Simulation summary

CaTi(BO$_{3}$)$_{2}$ (R$\bar{3}$)
functional: r²SCAN+U+rVV10
unit cell volume (hexagonal axes, Z = 3): 310.8 Å³
volume per atom: 10.36 Å³

Ca$_{2}$MgIr$_{2}$ (Immm)
functional: r²SCAN
unit cell volume (Z = 2): 214.5 Å³
volume per atom: 21.45 Å³

NbTe$_{5}$ (Cmcm)
functional: r²SCAN+rVV10
unit cell volume: 773.8 Å³
number of formula units Z: 4
volume per atom: 32.24 Å³

La$_{3}$ScS (Pm$\bar{3}$m)
functional: PET-OMat-S (machine-learned potential)
unit cell volume: 171.3 Å³
number of formula units Z: 1
volume per atom: 34.26 Å³

KCoO2 (I-4)
functional: PBE
unit cell volume: 241.8 Å³
number of atoms in the cell: 16

SrAg$_{2}$Si$_{2}$ (I4/mmm)
functional: PBEsol
unit cell volume: 195.5 Å³
number of atoms in the cell: 10

LiC (Immm)
functional: PBE
unit cell volume (Z = 4): 95.13 Å³

Ta$_{5}$Mo$_{2}$Re (P4/mmm)
functional: PBE
unit cell volume (8 atoms): 136.5 Å³

ZrTiSi2 (Pmc21)
functional: PET-MAD-S 1.6 (machine-learned potential)
unit cell volume: 130.9 Å³
number of formula units Z: 2
volume per atom: 16.36 Å³

YCuSi (P4/nmm)
functional: optB88-vdW
unit cell volume: 110.9 Å³
number of formula units Z: 2

K2Ni2Si2O7 (P63/mcm)
functional: r²SCAN+U
unit cell volume (26 atoms): 290.7 Å³
volume per atom: 11.18 Å³

In$_{4}$AlP$_{5}$ (Imm2)
functional: PBE
unit cell volume (20 atoms): 503.7 Å³
volume per atom: 25.18 Å³

In$_{3}$AlN$_{2}$P$_{2}$ (Cm)
functional: r²SCAN
unit cell volume: 304.2 Å³
number of formula units Z: 2

Mn3Pd2BiSb (Fd-3m)
functional: PBE
unit cell volume: 2078 Å³
number of formula units Z: 16
volume per atom: 18.55 Å³

SnSiO$_{4}$ (Cmmm)
functional: PBEsol
unit cell volume (12 atoms): 119.2 Å³

Pd$_{5}$Au (P4/mmm)
functional: EAM (force field)
unit cell volume: 90.59 Å³
number of formula units Z: 1

Ag$_{2}$SnSeTe$_{2}$ (Cmc2$_{1}$)
functional: PET-MAD-S 1.6 (machine-learned potential)
unit cell volume (24 atoms): 760.0 Å³

B2 TiPt
functional: AM05
unit cell volume: 30.82 Å³
number of atoms in the cell: 2

MgCd$_{3}$O$_{4}$ (P3m1)
functional: SevenNet-0 (machine-learned potential)
unit cell volume (8 atoms): 126.6 Å³
volume per atom: 15.82 Å³

tetragonal CeCu2Si2 (I4/mmm, No. 139)
functional: r²SCAN
unit cell volume (10 atoms): 164.0 Å³

Ba2PbSnO6 (P4/mmm)
functional: PBE
unit cell volume: 160.5 Å³
number of atoms in the cell: 10
volume per atom: 16.05 Å³

CdAl$_{3}$Sb$_{5}$ (P3m1)
functional: r²SCAN+rVV10
unit cell volume: 2174 Å³
number of formula units Z: 8

PtSe$_{4}$ (P2$_{1}$/c)
functional: r²SCAN+rVV10
unit cell volume: 227.5 Å³
number of atoms in the cell: 10

CsCdAs (P4/nmm)
functional: SevenNet-0 (machine-learned potential)
unit cell volume (Z = 2): 205.4 Å³